First-principles data

CaFeRuP2 [I-4m2] / r2SCAN / E_f -0.84 eV per atom
orthorhombic Sc₃As₂S [Immm, orthorhombic] / r2SCAN / root mean square displacement (RMSD) of S along the crystallographic a axis at 298 K 0.076 Å / S rms displacement from equilibrium along b, ⟨u_b²⟩^(1/2), at 298 K 0.076 Å / rms thermal displacement of S atoms parallel to c at 298 K 0.075 Å
orthorhombic Li₂GeSiSe₄ [Pmn2₁, orthorhombic] / r2SCAN / E_above_hull 33 meV/atom / cohesion energy 3.52 eV per atom / calculated density 3.75 g/cm3
orthorhombic LaYTe₃ [Cmcm, orthorhombic] / HSE06 / calculated lowest direct bandgap 1.08 eV
Y4Al4O11 [Pm] / r2SCAN / slope of E_g versus pressure 7.8 meV/GPa / calculated volume deformation potential of the band gap a_V -1.46 eV / calculated volume deformation potential of the minimum direct band gap -1.65 eV / bulk modulus 188 GPa
orthorhombic ordered WSi₁.₅Ge₀.₅ [Amm2, orthorhombic], (010) slab, 9.1 Å film / optB88-vdW (remark: doubtful: it includes the strain energy of another functional's geometry) / surface formation energy 2.10 J/m2
TiRuPtAl [P4mm] / PET-OMat-S (machine-learned potential) / E_f -0.87 eV per atom
tetragonal Sc₂InAlC [P4/mmm, tetragonal] / r2SCAN / minimum aluminum–carbon bond distance d_min 2.00 Å / minimum scandium–carbon bond distance d_min 2.30 Å / minimum scandium–indium bond distance d_min 3.05 Å